DFT results

Calculations on SrCuP (P63/mmc) with r²SCAN with spin–orbit coupling (remark: The undoped crystal's own electrons and holes change the coefficient by 10 μV/K or more up to 10²⁰ per cm³ at 300 K, up to 10²⁰ at 600 K and up to 10²⁰ at 900 K, and the second set's often at heavier doping and lower temperature too. Those values hang on the overlap, and on giving electrons and holes the same relaxation time. r2SCAN can close a real gap. HSE06 gives these bands a gap of 0.35 eV) yield a undoped conductivity over relaxation time (a, 300 K) of 11 ×10¹⁸ per Ω m s, a undoped conductivity over relaxation time (a, 600 K) of 18 ×10¹⁸ per Ω m s, a undoped conductivity over relaxation time (a, 900 K) of 25 ×10¹⁸ per Ω m s, a undoped conductivity over relaxation time (c, 300 K) of 2.3 ×10¹⁸ per Ω m s, a undoped conductivity over relaxation time (c, 600 K) of 3.6 ×10¹⁸ per Ω m s and a undoped conductivity over relaxation time (c, 900 K) of 5.1 ×10¹⁸ per Ω m s.

With r2SCAN, we obtain for ordered EuRhAl4Si0.5Ge1.5 (I4mm, No. 107) (remark: doubtful: it includes the strain energy of another functional's geometry) an energy of mixing from EuRhAl4Si2 and EuRhAl4Ge2 in the P4/mmm structure of 0.798 meV/atom.

With r²SCAN+rVV10, we obtain for LaYO2(CN2) (P2_1/m, No. 11) a formation energy of -2.40 eV/atom.

Calculations on TiGeSe (P4/nmm, No. 129) with r²SCAN+rVV10 yield a volume of 16.9 Å³/atom.

Calculations on VWF6 (R-3, No. 148) with r²SCAN+U yield a Curie temperature of 106 K, a mean field temperature of 148 K, a Curie Weiss temperature of 144 K, a magnon bandwidth of 66 meV, a spin wave stiffness of 77 meV Å² and an exchange stiffness of 1.4 pJ/m.

With r2SCAN, we obtain for Ba5SrGa4 (C2/m) a calculated band gap of 0.00 eV.

With r²SCAN+rVV10, we obtain for LaAgGeTe3 (P2_1/m, No. 11) (at a temperature of 300 K) a median free path (heat carriers) of 15 nm, a median speed (heat carriers) of 1.5 km/s and a median lifetime (heat carriers) of 9.0 ps.

With r²SCAN+U+rVV10, we obtain for NiCo3O8 (R-3m, No. 166) (at a temperature of 600 K) a cubic forces at classical thermal displacements percent of harmonic of 17, a four phonon percent of heat carrying phonons scattering of 7 and a tunnelling percent of conductivity of 2.

With PET-OMat-S (machine-learned potential), we obtain for ZnIn6SnN8 (P-42m, No. 111) a lowest optical phonon at the zone centre (negative if imaginary) of 89.02 cm⁻¹, a mean lattice thermal conductivity at 300 K of 39.93 W/(m K), a lattice thermal conductivity across the c axis at 300 K of 40.48 W/(m K), a lattice thermal conductivity along the c axis at 300 K of 38.83 W/(m K) and a mean lattice thermal conductivity at 300 K with a single isotope of each element of 41.44 W/(m K).

With rMS-RPBEl, we obtain for Pt7Sb (Fm-3m) a density of states within about 0.2 eV of the Fermi level of 1.079 states/eV per atom.

Calculations on tetragonal CaHCl(001) on hexagonal ZnO(10-10), lattice match 2 with r²SCAN+rVV10 with HSE06 band edges yield a valence offset (film less substrate) of -0.632 eV and a conduction offset (film less substrate) of 1.77 eV.

Calculations on Si5CSn4 (R3m) with LAK yield a calculated band gap of 0.00 eV.

With r2SCAN, we obtain for ScPt2In (P4/mmm, No. 123) a states at Fermi level with spin-orbit coupling of 0.43 per eV per atom.

With r2SCAN, we obtain for chalcopyrite zinc germanium phosphide (I-42d, No. 122) an electronic permittivity of 10.6, an ionic permittivity of 1.63, a refractive index of 3.25, a birefringence of 0.040, a reflectance below the gap of 0.280 and an electronic polarisability of 14.5 Å³ per formula unit. When it is measured, the electronic permittivity is 10.07 (chalcopyrite), the refractive index is 3.14 (at 2300 nm) and the size of the birefringence is 0.0397 (single crystal, long-infrared value).

With r²SCAN+rVV10, we obtain for the tetragonal TaO2(110)/hexagonal AlN(11-20) interface a shortest distance across of 1.81 Å and an interface dipole of 0.615 eV.

Calculations on Rb3Y2PuTe6 (C2/m, No. 12) with r²SCAN+rVV10 yield an electron density of states mass of 11 m_e, an effective density of conduction states at 300 K of 9.5e+20 per cm³, a distance to the next conduction band of its spin of 0.00 eV, a hole mass of 4.1 m_e, a hole density of states mass of 2.8 m_e and an effective density of valence states at 300 K of 1.2e+20 per cm³.